{"compound": "CuAl with 5/10 of the Cu sublattice occupied by Pt and 2/10 of the Al sublattice by Zn", "method": "r2SCAN", "remark": "it fails the test of stability", "volume change on formation from the elements [%]": 0.549, "heat of formation [eV/atom]": -0.645, "E_hull (compound itself excluded from the hull) [eV/atom]": 0.074}
{"compound": "Au4Al with 2/16 of the Au sublattice occupied by Pd and 1/4 of the Al sublattice by Ga", "method": "r2SCAN", "volume change on formation from the elements [%]": -2.38, "heat of formation [eV/atom]": -0.250, "E_hull (compound itself excluded from the hull) [eV/atom]": 0.016}
{"compound": "Al-alloyed PtGa2 (Al site fraction 7/14 on the Ga sublattice)", "method": "r2SCAN", "volume change on formation from the elements [%]": 2.71, "heat of formation [eV/atom]": -0.8054, "E_hull (compound itself excluded from the hull) [eV/atom]": 0.0062}
{"compound": "Ag3In with 2/15 of the Ag sublattice occupied by Cu and 2/5 of the In sublattice by Al", "method": "r2SCAN", "volume change on formation from the elements [%]": -4.61, "heat of formation [eV/atom]": -0.0282, "E_hull (compound itself excluded from the hull) [eV/atom]": 0.047}
{"compound": "Ag9In4 with 7/36 of the Ag sublattice occupied by Zn and 3/16 of the In sublattice by Sb", "method": "r2SCAN", "remark": "it fails the test of stability", "volume change on formation from the elements [%]": -4.89, "heat of formation [eV/atom]": 0.00188, "E_hull (compound itself excluded from the hull) [eV/atom]": 0.074}
{"compound": "FeSb with Zn on 5 of 10 Fe sites and In on 3 of 10 Sb sites", "method": "r2SCAN", "volume change on formation from the elements [%]": -4.85, "heat of formation [eV/atom]": 0.0890, "E_hull (compound itself excluded from the hull) [eV/atom]": 0.20}
{"compound": "In-alloyed CuSn (In site fraction 3/10 on the Sn sublattice)", "method": "r2SCAN", "volume change on formation from the elements [%]": -4.31, "heat of formation [eV/atom]": -0.0476, "E_hull (compound itself excluded from the hull) [eV/atom]": -0.0031}
{"compound": "stoichiometric Au5Sn", "method": "r2SCAN", "volume change on formation from the elements [%]": -4.27, "heat of formation [kJ/mol]": -16.14, "E_hull (compound itself excluded from the hull) [kJ/mol]": 21.0, "elastic modulus (E) [GPa]": 48.6, "bulk modulus [GPa]": 130, "polycrystalline shear modulus [GPa]": 17}